Computed values

| compound | functional | remark | n-SBH [eV] | p-SBH [eV] | observed |
|---|---|---|---|---|---|
| P213 RhSi(110) on Fddd Sc2Te3(001) | r2SCAN+rVV10 with HSE06 band edges | this method failed a lab check: a barrier's change between two metals on one substrate | 0.202 | 0.126 | - |
| Na on CdZnTe2(001) | r2SCAN with HSE06 band edges | this method failed a lab check: a barrier's change between two contacts on one III–V crystal; this method failed a lab check: a barrier's change between two nitrides or other such compounds on Si or Ge | 0.07 | 1.41 | - |
| face-centered cubic gold(111)/cubic indium arsenide (111)A | r2SCAN+rVV10 with HSE06 band edges | this method failed a lab check: a barrier's change between two metals on one substrate | -0.07 | 0.36 | Au on InAs: Schottky barrier for holes = 0.47 eV (p-type) |
| 1L-α-In₂Se₃ (tetrahedral indium down) contacted by PtTe | r2SCAN+rVV10 with HSE06 band edges | this method failed a lab check: a barrier's change between two contacts, against spectra | 0.742 | 0.795 | - |